SrSc3B4O12 (R32) by r²SCAN => magnetization M 0.1 Bohr magnetons per atom
GdCoAl4 (Pmma) by r²SCAN => ΔEf -0.5 eV per atom